{"formula": "orthorhombic Rb2AgNbS4", "sg": "Fddd", "xc": "HSE06", "theoretical minimum direct band gap [eV]": 2.88}